According to perturbation theory (r2SCAN), Cs2LiBiBr6 in Fm-3m (temperature: 300, bands: hse06, carriers: holes, doping: 19) has an electronic permittivity, as AMSET was given it of 3.6.

At the perturbation theory (r2SCAN) level, PdCuRbTe<sub>5</sub> in P2<sub>1</sub>/m (temperature: 300, bands: hse06, carriers: electrons, doping: 19) shows an electronic permittivity, as AMSET was given it of 10.0.

At the perturbation theory (r2SCAN) level, AgLuSe<sub>2</sub> in P2<sub>1</sub>2<sub>1</sub>2<sub>1</sub> (temperature: 300, bands: hse06, carriers: electrons, doping: 19) shows an electronic permittivity, as AMSET was given it of 7.9.

According to perturbation theory (r2SCAN), NbKN<sub>2</sub> in Pna2<sub>1</sub> has an electronic permittivity, as AMSET was given it of 5.9.